At the r2SCAN+SOC level, electrons in chalcopyrite CuAlSe2 in I-42d shows a S (300 K, doping 1e+18 cm⁻³) of -257 uV/K, a S (300 K, doping 1e+19 cm⁻³) of -96 uV/K and a S (300 K, doping 1e+20 cm⁻³) of -26 uV/K.